Within r2SCAN, tetragonal Al<sub>5</sub>Pd (#140) is found to have a R at λ = 450 nm of 68 %, a R at λ = 550 nm of 67 %, a R at λ = 633 nm of 64 % and a R at λ = 650 nm of 65 %.
Within r2SCAN, orthorhombic Al<sub>9</sub>Nb<sub>2</sub>Y<sub>3</sub> (#71) is found to have a R at λ = 450 nm of 51 %, a R at λ = 550 nm of 52 %, a R at λ = 633 nm of 52 % and a R at λ = 650 nm of 53 %.
Within r2SCAN, orthorhombic AuSmAs<sub>2</sub> (#62) is found to have a R at λ = 450 nm of 50 %, a R at λ = 550 nm of 52 %, a R at λ = 633 nm of 49 % and a R at λ = 650 nm of 49 %.
Y3Mg2Pd2CuAl (Amm2) was studied in r2SCAN, where its R at λ = 450 nm equals 53 %, its R at λ = 550 nm equals 56 %, its R at λ = 633 nm equals 59 % and its R at λ = 650 nm equals 59 %.
orthorhombic In<sub>2</sub>IrMg<sub>8</sub> (#71) was studied in r2SCAN, where its R at λ = 450 nm equals 68 %, its R at λ = 550 nm equals 67 %, its R at λ = 633 nm equals 63 % and its R at λ = 650 nm equals 62 %.
Within r2SCAN, SrMg4AgIn2 (R-3m) is found to have a R at λ = 450 nm of 77 %, a R at λ = 550 nm of 74 %, a R at λ = 633 nm of 70 % and a R at λ = 650 nm of 70 %.
Within r2SCAN, monoclinic RuMgLa (#12) is found to have a R at λ = 450 nm of 53 %, a R at λ = 550 nm of 54 %, a R at λ = 633 nm of 58 % and a R at λ = 650 nm of 58 %.
Within r2SCAN, tetragonal Ga<sub>4</sub>PdIr<sub>3</sub>La<sub>2</sub> (#115) is found to have a R at λ = 450 nm of 53 %, a R at λ = 550 nm of 53 %, a R at λ = 633 nm of 49 % and a R at λ = 650 nm of 51 %.